DFT results

DyCu4Au in F-43m, 197Au Mössbauer spectrum by DFT (r2SCAN) => quadrupole splitting (QS) at the Au site 0.00 mm/s